Calculated properties

When rhombohedral Si2 Sn3 in R-3m (+2% biaxial strain in the (0001) plane, other dimensions held) is calculated with r²SCAN, the calculated E_gap is 0.00 eV.

When orthorhombic H4 Mg2 Os1 in Cmcm is calculated with HSE06, the calculated E_gap is 2.29 eV.

When AgCuHgSiS4 in I-4 is calculated with GGA-PBEsol, the calculated E_gap is 0.39 eV.

When rhombohedral Bi1 F4 Tl1 in R-3m is calculated with r2SCANh, the calculated E_gap is 5.03 eV.

We ran r2SCAN+rVV10 on monoclinic Ca6 Ge2 N1 S1 in P21/c and found that its calculated E_gap is 0.00 eV.

We ran HSE06 on cubic Al1 Cl6 Cs2 K1 in Fm-3m and found that its calculated E_gap is 6.10 eV.

When monoclinic K1 Na3 O5 W1 in C2/m is calculated with HSE06, the calculated E_gap is 5.37 eV.

When orthorhombic Au2 Ca4 P4 Pd1 Pt1 in Imm2 is calculated with r²SCAN, the calculated E_gap is 0.00 eV.

We ran HSE06 on C12H7N3OS in Cc and found that its calculated E_gap is 3.89 eV.

We ran r²SCAN on LiNiCr4Se8 in F-43m and found that its calculated E_gap is 0.00 eV.

When triclinic Cd1 O2 S1 Se1 Zn3 in P1 is calculated with GGA-PBEsol, the calculated E_gap is 0.61 eV.

We ran r2SCAN+D3(BJ) on In2Se2BrI in Cm (on the lattice of In2Te2BrI) and found that its calculated E_gap is 1.74 eV.

When orthorhombic C1 Hf3 N3 Ti1 in Pmmm is calculated with HSEsol, the calculated E_gap is 0.00 eV.

We ran HSE06 on rhombohedral Bi2 Li1 Na1 Se4 in R-3m and found that its calculated E_gap is 1.63 eV.

We ran HSE06 on tetragonal Si1 Te2 in P41212 and found that its calculated E_gap is 1.43 eV.

When cubic F6 Hf1 Ta1 in Fm-3m (on the lattice of HfVF6) is calculated with GGA-PBEsol (remark: doubtful: a missing or small moment may come from starting with too little spin, or none), the calculated E_gap is 0.00 eV.